Simulation summary

- gallium vanadate (I-4): GGA-PBEsol unit cell volume (12 atoms) 244.8 Å³
- Ti2ZrHfO8 (C222): PET-MAD-S 1.6 (machine-learned potential) unit cell volume 306.7 Å³, number of atoms in the cell 24
- AlGa3P2As2 (Fmm2): HSE06 unit cell volume 692.8 Å³, number of formula units Z 4
- AuBaSb (P6_3/mmc): r2SCAN+rVV10 unit cell volume 184.0 Å³, number of formula units Z 2
- 2H-barium cobaltite (P6_3/mmc): r2SCAN+U+rVV10 unit cell volume 130.2 Å³, number of formula units Z 2
- AgH4WNTe4 (I-4): LDA unit cell volume 433.6 Å³, number of atoms in the cell 22
- AuH3SBr3 (Pc): r2SCAN+rVV10 unit cell volume 325.0 Å³, number of atoms in the cell 16, volume per atom 20.31 Å³
- Ga2Zn2YSr (P-3m1): r²SCAN unit cell volume (6 atoms) 134.2 Å³, volume per atom 22.36 Å³
- Cu2ThBa2S5 (C2/m): r²SCAN unit cell volume 480.5 Å³, number of formula units Z 2
- zinc-blende aluminum antimonide: HSE06 unit cell volume 235.3 Å³, number of formula units Z 4, volume per atom 29.41 Å³
- Tl2Rb3O4 (C2/c): r²SCAN unit cell volume (36 atoms) 826.6 Å³
- TiZr3C4 (Pm-3m): GGA-PBE unit cell volume 99.40 Å³, number of formula units Z 1
- β′-AgZn (Pm-3m): LDA unit cell volume (Z = 1) 29.02 Å³
- RuBaB (P4/nmm): r²SCAN unit cell volume 154.5 Å³, number of formula units Z 2, volume per atom 25.75 Å³
- hexagonal LaCl3 (P63/m): GGA-PBEsol unit cell volume 206.7 Å³, number of formula units Z 2
- CaBeC2O6 (P-4): r²SCAN unit cell volume 139.1 Å³, number of atoms in the cell 10
- Ga2SeS (R3m): PBE+D3 unit cell volume (hexagonal axes) 280.7 Å³, number of atoms in the cell 12
- BaHgGa2Al (I-4m2): PET-MAD-S 1.6 (machine-learned potential) unit cell volume (Z = 2) 237.5 Å³, volume per atom 23.75 Å³
- Sn8AuNi (C222): GGA-PBE unit cell volume (Z = 2) 505.2 Å³
- zirconium silicate (F-43m): GGA-PBE unit cell volume (24 atoms) 570.4 Å³
- CoRuV2Ge2 (Pmn2_1): GGA-PBEsol unit cell volume 159.7 Å³, number of atoms in the cell 12, volume per atom 13.31 Å³
- YbPd3B (Pm-3m): r²SCAN unit cell volume (5 atoms) 78.10 Å³
- WTi3C4 (R-3m): GGA-PBEsol unit cell volume (hexagonal axes, 24 atoms) 239.4 Å³
- Mo3Si4C7 (R3m): r²SCAN unit cell volume (hexagonal axes, 42 atoms) 477.5 Å³, volume per atom 11.37 Å³